First-principles data

compound, space group, method, result
cubic AlNiCu2, Fm-3m, r²SCAN, conventional cell volume (Z = 4) 187.2 Å³
rhombohedral ordered EuSb0.5As0.5, R-3m, r²SCAN, "unit cell volume (hexagonal axes, 12 atoms) 366.5 Å³"
rock-salt SrS, Fm-3m, r²SCAN+rVV10, volume of the conventional unit cell (Z = 4) 217.8 Å³; volume per atom 27.23 Å³
trigonal Al3As2Sb, P3m1, PET-OMat-S+D3(BJ) (machine-learned potential), unit cell volume (6 atoms) 148.8 Å³
Cu2CdHfO4, P-3m1, PBE, conventional cell volume (8 atoms) 115.7 Å³
rhombohedral AlMo2C, R-3m, PET-OMat-S (machine-learned potential), "volume of the unit cell (hexagonal axes, Z = 3) 163.0 Å³"
orthorhombic AlGa2IrSc3Ge2, Amm2, PET-OMAD-S (machine-learned potential), unit-cell volume (18 atoms) 306.9 Å³
hexagonal lanthanum trichloride, P6_3/m, PBEsol, volume of the unit cell 206.7 Å³; number of formula units Z 2
rhombohedral In4BSb5, R-3m, r²SCAN, "unit cell volume (hexagonal axes, Z = 3) 771.1 Å³; volume per atom 25.70 Å³"
zinc-blende cadmium(II) selenide, -, mBEEF, cell volume V 234.4 Å³; number of formula units Z 4
ThPd3, P63/mmc, r²SCAN, cell volume V 148.3 Å³; number of atoms in the cell 8; volume per atom 18.54 Å³
orthorhombic Ni6Zr2HfMg3, Immm, r²SCAN, unit cell volume 356.4 Å³; number of atoms in the cell 24
monoclinic GaCaGeN3, Cc, r²SCAN, unit cell volume 310.3 Å³; number of atoms in the cell 24
La6Co2Cu, Immm, r²SCAN, unit-cell volume (Z = 4) 988.2 Å³
forsterite (dimagnesium silicate), Pnma, r²SCAN, unit-cell volume 287.6 Å³; number of atoms in the cell 28
Ir2AlSi3, Pn-3m, r²SCAN, unit cell volume (Z = 2) 185.5 Å³; volume per atom 15.46 Å³